At the r2SCAN shifted to the HSE06 gap level, KNb$_3$O$_6$(TeO$_3$)$_2$ (Pbcm) shows a direct-transition absorption onset at α = 1 × 10⁴ cm⁻¹ of 4.20 eV, a computed blueshift of the absorption onset from the bandgap of 0.33 eV, a direct-transition absorption onset at α = 10 × 10⁴ cm⁻¹ of 4.72 eV, a coefficient of direct absorption for 589 nm light of 0.00 per μm and a η$_{max}$ of an ideal 0.5 μm thick solar cell (direct transitions only) of 0.0 %.